Computed values

[r2SCAN] Ba6Nb2O11 (P1): ion-clamped dielectric constant = 4.04, lattice contribution to the static dielectric constant = 18.4, n = 2.01, birefringence Δn = 0.025, R (below Eg) = 0.112, electronic polarizability αe = 40.3 Å³ per formula unit
[PBEsol+DMFT at 600 K with a fixed double counting] Na₂CoSn₅ (No. 5), double counting: fixed, bands: pbesol, kelvin: 600: percentage of magnetic-ion-derived states at the poorer edge of the DMFT gap Eg, reported as 0 if Eg is zero or set by a wide band = 0.00 %
[r2SCAN+U] GaVO₄ (No. 2): mean atomic volume = 9.7 Å³/atom
[PBEsol] Rb₂AuCuSe₂ (No. 12): lowest zone-centre optic mode frequency (negative when imaginary) = 24.41 cm-1, orientationally averaged electronic relative permittivity εr,∞ = 5.130, static refractive index n(0) averaged over directions = 2.265
[r2SCAN] Sc9Ti3Mo8Ge4Si12 (Pm): mean atomic volume = 16.1 Å³/atom
[r2SCAN] hexagonal Li₂O₂: Fröhlich polaron constant α of conduction electrons = 3.54, electron polaron binding energy = 275 meV, hole Fröhlich coupling constant = 7.45, mean longitudinal optical phonon energy = 72 meV
[rigid-ion Morse (force field)] BaAl₂SnO₆ (No. 123), under 8 GPa pressure: mean atomic volume = 10.3 Å³/atom
[PET-OMAD-S (machine-learned potential)] AlBP2 (P3m1), +0.5% uniaxial strain along [1-100]: lattice thermal conductivity at 300 K, averaged over x, y and z = 55.62 W/(m·K), phonon thermal conductivity perpendicular to the c-axis at 300 K = 58.80 W/(m·K), lattice thermal conductivity κL along c at 300 K = 49.24 W/(m·K), mean phonon thermal conductivity κph at 300 K, excluding phonon-isotope scattering = 56.41 W/(m·K)